Computed values

Formula; Symmetry; Theory; Result
Li4AgH3; P3m1; vdW-DF3-opt2; "cell volume 80.72 Å³; number of atoms in the cell 8; volume per atom 10.09 Å³"
Cd₃MgS₂Te₂; R3m; r2SCAN; "conventional cell volume (hexagonal axes) 709.8 Å³; number of formula units Z 3"